DFT results

Q: What does DFT-HSE06 give for VLi5O5 (C2/m, no. 12) (on the lattice of Li5NbO5)?
A: The theoretical band gap is 2.85 eV.

Q: What does DFT-HSE06 give for Ga3AlCaO7 (P1, no. 1) (-1% uniaxial strain along [010])?
A: The theoretical band gap is 4.77 eV.

Task: estimate the DFT-HSE06 result for a HgNaPS4(100) slab (I-4, no. 82) (12.7 Å film) (remark: doubtful: the cells may differ in a second way, such as a distortion that only some of them made, so their differences needn't come from the stated change).
Answer: theoretical band gap 3.37 eV

Task: estimate the DFT-r2SCAN result for Co3YGe2 (P6/mmm, no. 191).
Answer: theoretical band gap 0.00 eV

Task: estimate the DFT-r2SCAN result for CuCoTi2 (P4/mmm, no. 123).
Answer: theoretical band gap 0.00 eV

Q: What does DFT-HSE06 give for Be4(P2S6)3 (C2/m)?
A: The theoretical band gap is 2.75 eV.

Task: estimate the DFT-HSE06 result for Cr2PbCaO8 (P-3m1, no. 164).
Answer: theoretical band gap 3.57 eV

Q: What does DFT-HSE06 give for a (11-20) film of ordered Hf0.75Ti0.25P (about 7 Å thick)?
A: The theoretical band gap is 0.00 eV.

Task: estimate the DFT-r2SCAN result for OsTl3Na2O6 (C2/m, no. 12).
Answer: theoretical band gap 0.00 eV

Task: estimate the DFT-HSE06 result for In6PAs5 (C222).
Answer: theoretical band gap 0.52 eV

Task: estimate the DFT-HSE06 result for W3RuK2O12 (R-3m, no. 166).
Answer: theoretical band gap 1.49 eV

Q: What does rSCAN give for IrTiSi (Pnma, no. 62) (at 5 GPa)?
A: The theoretical band gap is 0.00 eV.

Q: What does DFT-HSE06 give for UK2As2O9 (Pmmn, no. 59)?
A: The theoretical band gap is 4.71 eV.

Q: What does DFT-HSE06 give for Sn3AuBa (I4mm, no. 107) (-3% biaxial strain in the (001) plane)?
A: The theoretical band gap is 0.00 eV.

Task: estimate the r2SCAN-L result for HfTaMn2 (P4/mmm).
Answer: theoretical band gap 0.00 eV

Q: What does r2SCAN+rVV10 give for Al2Te2S (Cc, no. 9)?
A: The theoretical band gap is 2.01 eV.